Simulation summary

formula	space group	method	density of states at the Fermi level [per eV per atom]
AgNiTi	I4mm	DFT (r2SCAN)	0.39
W<sub>2</sub>NbTaS<sub>8</sub>	Pmm2	r2SCAN+rVV10	0.37
TlLu<sub>3</sub>N	Pm-3m	DFT (r2SCAN)	0.36
ZnCuIrLa	R3m	DFT (r2SCAN)	0.53
In<sub>3</sub>MoNb<sub>12</sub>	Pmmm	DFT (r2SCAN)	0.97
Sn<sub>2</sub>SbTe<sub>4</sub>	Cmmm	r2SCAN+rVV10	0.54
D022 ZrAl3	I4/mmm	DFT (r2SCAN)	0.31
Rh2CrGa	Fm-3m	DFT (r2SCAN)	0.96
HfMnSb2	P-3m1	DFT (r2SCAN)	0.38
Cd<sub>2</sub>RbF<sub>6</sub>	P-31m	DFT (r2SCAN)	0.50
Pd<sub>15</sub>MgLa<sub>4</sub>	P4/mmm	DFT (r2SCAN)	0.45
Ga<sub>4</sub>CuPd<sub>3</sub>	R3	DFT (r2SCAN)	0.17